Computed values

Compound  Symmetry  Case  Theory  Result
FeInZrSe3  Cmcm  -  DFT-r2SCAN  mean Bader effective charge Q_B of Fe 0.67 e; mean Bader effective charge Q_B of In 0.71 e; mean Bader effective charge Q_B of Zr 1.85 e; mean Bader effective charge Q_B of Se -1.08 e
Pt2AgGe4  C2/m  -  DFT-r2SCAN  modulus of rigidity (G) 18.9 GPa; Young's modulus (Y) 53.5 GPa; Poisson's coefficient ν 0.41; mass per unit volume 10.1 g cm⁻³; bulk modulus 101 GPa; universal anisotropy factor A_U 2.8
Sr2Ag2Sn3  Cmcm  -  DFT-r2SCAN  unscreened plasma frequency 3.22 eV; RMS Fermi velocity 5.42 ×10⁵ m/s; resistivity–mean free path product (ρλ) 28.4 ×10⁻¹⁶ Ω m²; minimum plasma energy ħω_p 2.38 eV; maximum plasma energy ħω_p 4.06 eV; ρ_0λ along the best axis 18.0 ×10⁻¹⁶ Ω m²
half-Heusler NbRuSb  -  Ru 3d core level, reference: ruthenium, in space group 194  DFT-r2SCAN  binding energy relative to the valence band maximum 279.27 eV; shift in binding energy -0.73 eV; initial-state BE shift -1.23 eV; final-state contribution to the core-level shift 0.50 eV
MgMn5I12  C2/m  -  r2SCAN+U+rVV10  distance to the convex hull 0.0 meV per atom; mass per unit volume 4.94 g cm⁻³; energy of formation including the spin-orbit interaction -0.892 eV/atom
Rb2PbZnO4  I-4  -  DFT-r2SCAN  V_zz at the Pb nucleus 11.9 ×10²¹ V/m²; EFG asymmetry parameter η at the Pb site 0.00; V_zz at the Zn nucleus 4.52 ×10²¹ V/m²; EFG asymmetry parameter η at the Zn site 0.00; Zn quadrupolar coupling constant C_Q (absolute value) 13.3 MHz; highest pure quadrupole resonance frequency of zinc 4.00 MHz
RuVCl6  P31m  -  r2SCAN+U+rVV10  mean Bader effective charge Q_B of Ru 1.17 e; mean Bader effective charge Q_B of V 1.70 e; mean Bader effective charge Q_B of Cl -0.48 e
Ca4In  I4/m  -  DFT-r2SCAN  mass per unit volume 2.466 g cm⁻³; mean distance to the closest neighbouring atom 3.311 Å; mean distance between the indium site and the 8 closest atoms 3.311 Å
RbI3  Pnma  Cs_Rb, 1 of 8 replaced  r2SCAN+D3(BJ)  substitutional energy -0.17 eV
L12 Mn3Ge  -  -  DFT (LDA)  mean atomic volume 11.3 A^3/atom
Y2Se2Te  Immm  -  PET-OMat-S (machine-learned potential)  heat of formation -1.75 eV/atom
Mg2RuH4  Cmcm  -  DFT-r2SCAN  ω_max 1913 1/cm; highest longitudinal-optic mode frequency at the Brillouin zone centre 1909 1/cm; mean phonon frequency 705 1/cm; equivalent Debye temperature for the first phonon frequency moment 1352 K; maximum phonon gap width Δω_max 635 1/cm; zero-point vibrational energy 131.1 meV per atom